DFT results

Within DFT-r2SCAN, CaTi3VSiN3 (Cmcm) is found to have a bulk modulus of 126 GPa.

Heusler Pd₂TiAl was studied in DFT-r2SCAN, where its bulk modulus equals 172 GPa.

Within DFT-PBEsol, Ti₈C₅ (R3̄m) is found to have a bulk modulus of 182 GPa.

strontium carbodiimide (C2/m) was studied in DFT-PBEsol, where its bulk modulus equals 63 GPa.

Within DFT-HSE06, In₄NP₂As (Pmm2) is found to have a bulk modulus of 76 GPa.

ScHf₄Se₈ (R3̄m) was studied in DFT-r2SCAN, where its bulk modulus equals 59 GPa.

cubic barium metatitanate was studied in vdW-DF2, where its bulk modulus equals 151 GPa. In experiments on BaTiO3 (Pm-3m), the bulk modulus is 200 GPa (cubic perovskite).

Within r2SCAN+rVV10, La₅PtSb₂ (Pbam) is found to have a bulk modulus of 55 GPa.

Cs₂Na₂Se (R3̄m) was studied in DFT-PBEsol, where its bulk modulus equals 8 GPa.

SrRhZn₃ (C2/m) was studied in DFT-r2SCAN, where its bulk modulus equals 65 GPa.

Within DFT-r2SCAN, Li₄La₃Ge₄ (Immm) is found to have a bulk modulus of 57 GPa.

LaCoAl5 (P4/mmm) was studied in DFT-PBEsol, where its bulk modulus equals 90 GPa.

TaRh5In4 (P4/mmm) was studied in DFT-r2SCAN, where its bulk modulus equals 167 GPa.

Within DFT-r2SCAN, tricopper germanide (Pm3̄m) is found to have a bulk modulus of 144 GPa.

Within DFT-r2SCAN, ordered YIn₀.₈Al₀.₂ (P4/mmm) is found to have a bulk modulus of 62 GPa.

Within DFT-r2SCAN, Cs₄Au₃ (I4̄3d) is found to have a bulk modulus of 11 GPa.

Within r2SCAN+rVV10, Pd₃Cu₂Au₄Sn (Cmmm) is found to have a bulk modulus of 168 GPa.

Within r2SCAN+U, MgV4O10 (P-1) is found to have a bulk modulus of 72 GPa.

Sc₅ZrAu₄ (P4/mmm) was studied in SevenNet-l3i5 (machine-learned potential), where its bulk modulus equals 94 GPa.

Y₃BC₃ (Cmcm) was studied in DFT-r2SCAN, where its bulk modulus equals 122 GPa.

Within DFT-r2SCAN, MnGa (Pmma) is found to have a bulk modulus of 89 GPa.

Sr2Zn3AlSn4 (P-4m2) was studied in DFT-r2SCAN, where its bulk modulus equals 53 GPa.

Within DFT-r2SCAN, Y₃Cu₄Zn₂ (Amm2) is found to have a bulk modulus of 86 GPa.

Within DFT-r2SCAN, Fe₅Pt (Cmmm) is found to have a bulk modulus of 191 GPa.

Co₅Ni₃ (Cmmm) was studied in DFT-r2SCAN, where its bulk modulus equals 219 GPa.

NiPd₃In₄ (Im3̄m) was studied in DFT-PBEsol, where its bulk modulus equals 139 GPa.

Within DFT-PBEsol, Rb₄HClBr₂ (P2/m) is found to have a bulk modulus of 14 GPa.

Hf₆CrMn₃Ga₂N₂ (Ima2) was studied in DFT-r2SCAN, where its bulk modulus equals 141 GPa.

Sc5HfZn4 (P4/mmm) was studied in DFT-r2SCAN, where its bulk modulus equals 82 GPa.

MgFeRh₁₄ (P4/mmm) was studied in DFT-r2SCAN, where its bulk modulus equals 248 GPa.

Within DFT-PBEsol, LiMg₂In₃ (P4/mmm) is found to have a bulk modulus of 40 GPa.

MnRh₄Ga₃ (R3̄m) was studied in DFT-r2SCAN, where its bulk modulus equals 205 GPa.